Calculated properties

When ScBN2 (P4/mmm, No. 123) is calculated with rSCAN, the unit cell volume (Z = 1) is 37.20 Å³. We ran r²SCAN+rVV10 on La2VTe4 (C2/m) and found that its unit cell volume is 2544 Å³ and its number of atoms in the cell is 84. When NaCd2GaO4 (I-42m, No. 121) is calculated with r2SCAN meta-GGA, the unit-cell volume is 234.7 Å³ and the number of atoms in the cell is 16. When Hf4ZrSe8Te2 (P3m1) is calculated with r²SCAN+rVV10, the conventional cell volume is 395.6 Å³, the number of formula units Z is 1 and the volume per atom is 26.37 Å³. When SnGe2Si5 (I-42m) is calculated with r2SCAN meta-GGA, the volume of the conventional unit cell (16 atoms) is 357.5 Å³. We ran r²SCAN+rVV10 on SnPtS4 (C2/m, No. 12) and found that its unit cell volume is 255.3 Å³ and its number of atoms in the cell is 12. We ran PET-OMat-S (machine-learned potential) on Pt3Ni3Sn2 (P-4m2) and found that its cell volume V is 119.7 Å³, its number of atoms in the cell is 8 and its volume per atom is 14.96 Å³. When Cu3FeO6 (Cmmm, No. 65) is calculated with r²SCAN+U, the unit cell volume (20 atoms) is 196.8 Å³. We ran DFT (PBEsol) on Ti2ZrCN2 (I4mm, No. 107) and found that its unit-cell volume (12 atoms) is 125.7 Å³ and its volume per atom is 10.48 Å³. When InGaP2 (Pmn21, No. 31) is calculated with PET-OMAD-S+D3(BJ) (machine-learned potential), the unit cell volume (8 atoms) is 176.1 Å³ and the volume per atom is 22.01 Å³. When PbSi7C4 (P3m1, No. 156) is calculated with rev-vdW-DF2, the cell volume V (12 atoms) is 171.3 Å³ and the volume per atom is 14.27 Å³. When Ca2Rh3Zn (R-3m) is calculated with r2SCAN meta-GGA, the volume of the conventional unit cell (hexagonal axes) is 317.3 Å³, the number of atoms in the cell is 18 and the volume per atom is 17.63 Å³. We ran MACE-MPA-0 (machine-learned potential) on WMoO6 (Cmmm, No. 65) and found that its volume of the conventional unit cell is 749.3 Å³ and its number of atoms in the cell is 48. When palladium diselenide (Pnnm, No. 58) is calculated with r²SCAN+SOC, the unit cell volume (Z = 2) is 124.8 Å³. We ran r²SCAN+rVV10 on Os2HfSi (Fm-3m) and found that its unit cell volume is 235.5 Å³, its number of atoms in the cell is 16 and its volume per atom is 14.72 Å³. We ran HSE06 hybrid DFT on ZnCd2O3 (Cmc21) and found that its unit-cell volume is 351.9 Å³, its number of atoms in the cell is 24 and its volume per atom is 14.66 Å³. We ran r2SCAN meta-GGA on pyrite-type nickel disulphide and found that its volume of the conventional unit cell (Z = 4) is 184.7 Å³ and its volume per atom is 15.39 Å³. When 2H-WSe2 (P63/mmc) is calculated with optB88-vdW, the unit cell volume (6 atoms) is 127.9 Å³. We ran r2SCAN meta-GGA on Ca4AuSnN2 (Amm2) and found that its cell volume is 335.5 Å³, its number of atoms in the cell is 16 and its volume per atom is 20.97 Å³. We ran DFT (PBEsol) on cubic perovskite CaNbO3 (Pm-3m, No. 221) and found that its volume of the unit cell is 63.07 Å³ and its number of formula units Z is 1. We ran DFT (PBE) on BiAlO3 (C2/m, No. 12) and found that its volume of the conventional unit cell is 260.0 Å³ and its number of atoms in the cell is 20. When lead(II) carbonate (R32, No. 155) is calculated with MACE-MPA-0 (machine-learned potential), the unit cell volume (hexagonal axes, 15 atoms) is 233.1 Å³. When GeRuO3 (Cm, No. 8) is calculated with r2SCAN meta-GGA, the unit cell volume is 1408 Å³, the number of formula units Z is 28 and the volume per atom is 10.06 Å³. When ScHI2 (Cmcm, No. 63) is calculated with r²SCAN+D3(BJ), the volume of the conventional unit cell is 380.2 Å³, the number of atoms in the cell is 16 and the volume per atom is 23.76 Å³.